Computed values

PBEsol+DMFT run on tetragonal Hf2Ir2Co2InSn (P-4m2, no. 115), lattice fixed to that of Hf2Ir2Co2ZnIn finished: Sommerfeld coefficient = 49.336 mJ/(mol K²)
PBEsol+DMFT run on Hf4NbC4 (I4/m), -2% biaxial strain in the (001) plane finished: Sommerfeld coefficient = 12.330 mJ/(mol K²)
PBEsol+DMFT run on Zr3VC2N2 (R-3m) (remark: not the ground state) finished: Sommerfeld coefficient = 25.320 mJ/(mol K²)
PBEsol+DMFT run on cubic Cr3Ir (Pm-3n, no. 223), pressurized to 15 GPa finished: Sommerfeld coefficient = 19.568 mJ/(mol K²)
PBEsol+DMFT run on rhombohedral V3Mo3Au2 (R32, no. 155) finished: Sommerfeld coefficient = 43.072 mJ/(mol K²)
PBEsol+DMFT run on L10 VPt, +1.5% biaxial strain parallel to (100) finished: Sommerfeld coefficient = 4.812 mJ/(mol K²)
PBEsol+DMFT run on cubic CoNiAs (F-43m, no. 216) finished: Sommerfeld coefficient = 8.235 mJ/(mol K²)
PBEsol+DMFT run on antifluorite Rh2As finished: Sommerfeld coefficient = 2.781 mJ/(mol K²)
PBEsol+DMFT run on tetragonal RuCoAl2 (P4/mmm, no. 123) finished: Sommerfeld coefficient = 5.104 mJ/(mol K²)
PBEsol+DMFT run on hexagonal InNiSe2 (P-6m2, no. 187) finished: Sommerfeld coefficient = 7.668 mJ/(mol K²)
PBEsol+DMFT run on tetragonal Ta2VFe (P4/mmm, no. 123) finished: Sommerfeld coefficient = 8.020 mJ/(mol K²)
PBEsol+DMFT run on hexagonal Co4PtNi (P6/mmm, no. 191), pressurized to 3 GPa finished: Sommerfeld coefficient = 184.26 mJ/(mol K²)
PBEsol+DMFT run on tetragonal CoNi3 (P4/mmm, no. 123) finished: Sommerfeld coefficient = 106.68 mJ/(mol K²)
PBEsol+DMFT run on monoclinic TaRuSi (P2_1/m, no. 11), (010) slab, slab thickness = 5.6 Å finished: Sommerfeld coefficient = 6.960 mJ/(mol K²)
PBEsol+DMFT run on tetragonal PdPtSi (P4/nmm, no. 129) finished: Sommerfeld coefficient = 1.953 mJ/(mol K²)
PBEsol+DMFT run on Co3Ni3Cu (Cm) finished: Sommerfeld coefficient = 126.14 mJ/(mol K²)